According to DFT-r2SCAN, Sr2AlSbO5 in I4/mmm has a volume of 15.7 Å³ per atom.
According to DFT-r2SCAN, Pd5Cu6Zn in Immm has a formation energy of -0.17 eV atom⁻¹.
At the r2SCAN+rVV10 level, the (10-2) F₃H₃Hg₂O₂ surface in P2₁ shows a surface semilocal IP of 7.63 eV and an E_vac − E_CBM (semilocal DFT) of 5.22 eV.
At the r2SCAN+U level, O₁₀P₂SrV₂ in Fdd2 shows a net magnetization of 0.13 μB/atom.
At the DFT-r2SCAN level, KP₃ in P1 (non-spin-polarized) shows a formation energy of -0.42 eV atom⁻¹.
According to DFT-r2SCAN, RhSn₂ on top of 4H-SiC (0001) has an interfacial energy of 1.35 J/m^2.
At the DFT-HSE06 level, AgAuGa₂O₄ in P-6m2 shows a calculated Eg^dir of 2.69 eV, a bandgap calculated with spin–orbit coupling (SOC) of 0.70 eV and a calculated Eg^dir (with SOC) of 2.48 eV.
At the DFT-r2SCAN level, FSTb in P4/nmm shows a D_calc of 7.12 g/cc and an E_compound − E_competing phases of -32 meV per atom. In the lab, FSTb (P4/nmm) shows a density of 7.04 g/cm³ (tetragonal PbFCl type, X-ray density).
At the DFT-r2SCAN level, Cu3Au2Be2 in C2/m shows a Fermi-level density of states g(EF) in the presence of SOC of 0.24 per eV per atom.
At the BLYP level, the (11-20) BaO₆Ta₂ surface in P-31m (5.3 Å thin film) shows a valence band maximum below the vacuum level of 5.82 eV.
At the DFT-r2SCAN level, AlInGa2As3Sb in Amm2 (+4.5% biaxial strain in the (001) plane) shows a strain energy of 28.71 meV per atom and a mean in-plane normal stress in the tension-positive convention of 3.758 GPa.
According to r2SCAN+rVV10, Ge₂La₆PSe₃ in C2/m has a G of 40.6 GPa, a Young's modulus of 102 GPa, a lateral contraction ratio ν of 0.25, a D_calc of 5.92 g/cc, a bulk modulus −V(∂P/∂V) of 68.4 GPa and an elastic anisotropy index Aᵁ of 1.1.
At the DFT-r2SCAN level, O₆SbTiY in P312 shows a zz component of the Sb electric-field-gradient tensor in its principal axis system of 2.62 ×10²¹ V/m², an asymmetry parameter η of the Sb EFG tensor of 0.00, a modulus of the antimony nuclear quadrupole coupling e²Qq/h of 34.4 MHz, a highest ν_NQR(Sb) of 10.3 MHz, a zz component of the O electric-field-gradient tensor in its principal axis system of 6.35 ×10²¹ V/m² and an asymmetry parameter η of the O EFG tensor of 0.55.
According to DFT-HSE06, Ba8In8O19 in Cm has a bandgap calculated with spin–orbit coupling (SOC) of 2.51 eV.
According to DFT-PBEsol, KSc21B24Sb6O2N4 in P-62m has a D_calc of 4.44 g/cc, an E_compound − E_competing phases of 44 meV per atom and an electronic DOS g(EF) of 0.34 per eV per atom.
According to r2SCAN+rVV10, La₅P₄Te in Immm has a G of 44 GPa and a Young's modulus of 111 GPa.
According to r2SCAN+rVV10, BaBr₈Na₂Np in P2/m has a hole effective mass at 9° from [101] of 0.51 m0 and a hole effective mass at 7° from [10−1] of 6.8 m0.
At the r2SCAN+rVV10 level, Ba₃Sb₂Se₇ in C2/c shows a calculated bandgap energy of 1.45 eV.
At the DFT-r2SCAN level, KAg3Cd(CN)6 in P312 shows a modulus of the nitrogen nuclear quadrupole coupling e²Qq/h of 3.35 MHz and a highest ν_NQR(N) of 2.54 MHz.
At the r2SCAN+rVV10 level, ordered Cd₀.₇₅Zn₀.₂₅Se in P-43m shows a B0 of 57 GPa.
According to r2SCAN+rVV10, Na6AtBr5 in C2/m has a DOS effective mass md* of the conduction band of 0.30 m0, a NC (300 K) of 4.2e+18 per cm³, an energy distance from the lowest conduction band to the next of 1.73 eV, a hole mass of 2.1 m0, a DOS effective mass m*_DOS (holes) of 4.7 m0 and a NV (300 K) of 2.6e+20 per cm³.
According to DFT-r2SCAN, Co₄HfMn in F-43m has a real part ε1 of the complex permittivity for 633 nm light of -5.4 and an imaginary part of the dielectric constant at a wavelength of 633 nm of 26.
At the r2SCAN+rVV10 level, Nb₅B₆ (010) on top of Cu₂O (111) (remark: this method failed a lab check: work of separation) shows a work of separation of 3.99 J/m^2.
At the DFT-r2SCAN level, AmScSe₃ in Cmcm shows a spontaneous magnetization of 0.57 T and a spin polarization of the density of states at the Fermi level of 95 %.
At the DFT-r2SCAN level, Au₄ScTi in P4/mmm shows a net magnetization of 0.00 μB/atom.
According to CHGNet 0.3.0 (machine-learned potential), GeO₄Zr in I4₁/a (under biaxial strain of +4.5% in the (001) plane, other dimensions fixed) has a strain energy of 62.62 meV per atom and a mean in-plane normal stress in the tension-positive convention of 18.89 GPa.
According to ωB97X, a neutral chlorine monovacancy (V_Cl) in Br₄Cl₂PdRb₂ in I4/mmm (cell size N_atoms = 36) has a calculated largest eigenvalue gap in the neighborhood of the Fermi level of 5.953 eV, a calculated HOMO-LUMO energy gap ΔEHL of 5.953 eV, a total spin magnetic moment of the cell of 1 μ_B and a maximum site-projected spin moment of 0.549 μ_B.
At the DFT-HSE06 level, CoO₁₂S₃Ti in Cc shows a calculated bandgap energy of 3.00 eV.
According to DFT-HSE06, ferroelectric LiNbO₃ (ε_biax = -1% in the (0001) plane) has a calculated min. direct gap of 5.128 eV. Experiment gives unstrained LiNbO3 (R3c) a smallest direct gap of 4.3 eV (single crystal, 298 K, direct transition).
At the DFT-r2SCAN level, BiRe on amorphous HfO2 (remark: a learned potential made the glass; this method failed a lab check: effective work function on HfO₂) shows an effective workfunction Φ_eff of 4.313 eV.
According to DFT-r2SCAN, Ba₂MoO₆Zn in Fm-3m has a ΔE(VB1–VB2) of 0.00 eV.
At the r2SCAN+rVV10 level, CScY in P2₁/m shows a net magnetization of 0.10 μB/atom.